* BeCd4STe4 [Imm2, #44]: HSE06 largest normal-mode wavenumber at the simulation cell's Brillouin-zone center 463.8 cm^-1
* ZnCd3SSeTe2 [Cm]: HSE06 largest normal-mode wavenumber at the simulation cell's Brillouin-zone center 264.7 cm^-1, mixing energy relative to Cd4SSeTe2 and Zn4SSeTe2 in the I-42m structure 3.693 meV per atom